First-principles data

## ordered PdCd0.5Zn0.5 (P4/mmm)
r2SCAN results
density of states at the Fermi level: 0.224 per eV per atom

## CuTe (R-3m)
r2SCAN+rVV10 results
density of states at the Fermi level: 0.58 per eV per atom